Simulation summary

crystal	symmetry	method	result
Li3Fe2TiO6	P-1	r2SCAN+U shifted to the HSE06 gap	refractive index at 589 nm (at 49° from c) 0.01; refractive index at 589 nm (at 33° from b) 2.09; refractive index at 589 nm (at 30° from a) 2.29
rhombohedral strontium manganese bromide SrMn3Br8	R-3m, rhombohedral	r2SCAN+U+rVV10 shifted to the HSE06 gap	refractive index at 589 nm (across c) 1.94; refractive index at 589 nm (along c) 1.90